InGa3PSb3 [P3m1], +2% uniaxial strain along [0001], other dimensions held / GAM / lowest zone-center optical phonon frequency (negative if imaginary): 35.49 cm^-1
CdInO4Y [R3m, rhombohedral] / MACE-MPA-0 (machine-learned potential) / lowest zone-center optical phonon frequency (negative if imaginary): 52.33 cm^-1
CuNi3P4Sr2 [P-4m2, tetragonal] / PET-OMat-S (machine-learned potential) / lowest zone-center optical phonon frequency (negative if imaginary): 101.0 cm^-1
In3AlAsSb3 [Amm2] / PET-MAD-S 1.6 (machine-learned potential) / lowest zone-center optical phonon frequency (negative if imaginary): 32.62 cm^-1
Cd2HgMgTe4 [Pmm2, orthorhombic] / PBEsol / lowest zone-center optical phonon frequency (negative if imaginary): 24.84 cm^-1
La3RuZn2 [P4/mmm, tetragonal] / MACE-MPA-0 (machine-learned potential) / lowest zone-center optical phonon frequency (negative if imaginary): 24.23 cm^-1
P2Pt3 [P-4m2, tetragonal] / MACE-MPA-0 (machine-learned potential) / lowest zone-center optical phonon frequency (negative if imaginary): -71.92 cm^-1
chalcopyrite As2MgSi [I-42d, tetragonal], -0.8% biaxial strain in the (100) plane / PBEsol / lowest zone-center optical phonon frequency (negative if imaginary): 69.04 cm^-1 / average κL at 300 K: 10.73 W/m·K / κL perpendicular to c at 300 K: 10.94 W/m·K / phonon thermal conductivity along the c-axis at 300 K: 10.31 W/m·K / isotropic average of the lattice thermal conductivity tensor at 300 K in the absence of isotopic disorder: 10.84 W/m·K
Ga2Ir [Immm, orthorhombic] / HSE06 / lowest zone-center optical phonon frequency (negative if imaginary): 108.6 cm^-1
rhombohedral BaO3Ti, +0.8% biaxial strain in the (11-20) plane / PBEsol / lowest zone-center optical phonon frequency (negative if imaginary): 156.5 cm^-1 / average ε∞: 5.877 / directionally averaged long-wavelength refractive index: 2.424; vs measured: unstrained BaO3Ti (P4mm): electronic permittivity = 5.8 (from n squared); unstrained BaO3Ti (perovskite): refractive index = 2.4 (single crystal, n0)
CsO [Cmce], +2.25% uniaxial strain along [010] / r2SCAN / lowest zone-center optical phonon frequency (negative if imaginary): 35.45 cm^-1 / average ε∞: 3.013 / directionally averaged long-wavelength refractive index: 1.736
AlPtSr2 [R3m, rhombohedral], +2% uniaxial strain along [11-20], other dimensions held / r2SCAN / lowest zone-center optical phonon frequency (negative if imaginary): 67.45 cm^-1
Pd3Au [I4/mmm], -2.25% biaxial strain in the (100) plane, other dimensions held / HSE06 / lowest zone-center optical phonon frequency (negative if imaginary): 130.3 cm^-1
AlGa2PAs2 [I-4m2] / GFN1-xTB (tight binding) / lowest zone-center optical phonon frequency (negative if imaginary): 60.89 cm^-1
Al5RhRu4 [P4/mmm, tetragonal] / PET-OMAD-S (machine-learned potential) / lowest zone-center optical phonon frequency (negative if imaginary): 81.75 cm^-1
C2Ca2La [R-3m, rhombohedral] / r2SCAN+D3(BJ) / lowest zone-center optical phonon frequency (negative if imaginary): -31.81 cm^-1
CuTi3Zn2 [P4/mmm, tetragonal] / HSE06 / lowest zone-center optical phonon frequency (negative if imaginary): 103.2 cm^-1
antiperovskite Mn4N [Pm-3m], +1.5% uniaxial strain along [001], other dimensions held / PET-OMat-S (machine-learned potential) / lowest zone-center optical phonon frequency (negative if imaginary): 68.01 cm^-1
C2Sc3 [P-3m1, trigonal] / optB88-vdW / lowest zone-center optical phonon frequency (negative if imaginary): 140.8 cm^-1
Al5P2AsSb2 [I-4m2] / PET-MAD-S 1.6 (machine-learned potential) / lowest zone-center optical phonon frequency (negative if imaginary): 57.80 cm^-1
GaNiO3 [P63/mmc, hexagonal], +1% biaxial strain in the (11-20) plane, other dimensions held / SevenNet-0 (machine-learned potential) / lowest zone-center optical phonon frequency (negative if imaginary): 61.12 cm^-1
BaO6S2Sr [R-3, rhombohedral] / PBEsol / lowest zone-center optical phonon frequency (negative if imaginary): 27.95 cm^-1 / average ε∞: 2.963 / directionally averaged long-wavelength refractive index: 1.722 / birefringence (ne − no): -0.086
SC16 AsGa, +2.25% biaxial strain in the (111) plane / PBEsol (remark: doubtful: differences from other cells or methods may come from unequal k-meshes, smearings or other settings) / lowest zone-center optical phonon frequency (negative if imaginary): 59.45 cm^-1
Ti2Zn [P-62m, hexagonal] / optPBE-vdW / lowest zone-center optical phonon frequency (negative if imaginary): 113.1 cm^-1
Nb2Se3Te [P-6m2, hexagonal] / r2SCAN+D3(BJ) / lowest zone-center optical phonon frequency (negative if imaginary): 12.95 cm^-1
AgCu7 [Fm-3m, cubic] / HSE12s / lowest zone-center optical phonon frequency (negative if imaginary): 82.98 cm^-1
B5P3Sb2 [R3m, rhombohedral], +1% biaxial strain in the (0001) plane / SevenNet-0+D3(BJ) (machine-learned potential) / lowest zone-center optical phonon frequency (negative if imaginary): 62.92 cm^-1
CdGa4P4Se [R3m, rhombohedral] / r2SCAN / lowest zone-center optical phonon frequency (negative if imaginary): 37.36 cm^-1 / κL perpendicular to c at 300 K: 19.48 W/m·K
GePb6Sn [P3m1, trigonal] / PET-MAD-S 1.6 (machine-learned potential) / lowest zone-center optical phonon frequency (negative if imaginary): 16.09 cm^-1
L12 NbCo3 [Pm-3m] / WC / lowest zone-center optical phonon frequency (negative if imaginary): 190.8 cm^-1
BaBr6Cs2Mn [P-3m1, trigonal] / r2SCAN / lowest zone-center optical phonon frequency (negative if imaginary): 13.27 cm^-1
Al2InN4Sc [R-3m, rhombohedral] / PBEsol / lowest zone-center optical phonon frequency (negative if imaginary): 115.8 cm^-1 / average ε∞: 7.652 / κL perpendicular to c at 300 K: 13.37 W/m·K / directionally averaged long-wavelength refractive index: 2.766 / birefringence (ne − no): 0.026